Calculated properties

compound; space group; method; In 5p orbital occupancy per atom; In 5p-band center vs. E_F (occupied states) [eV]
MnPd6In5; Cmmm; DFT-r2SCAN; 2.2; -3.78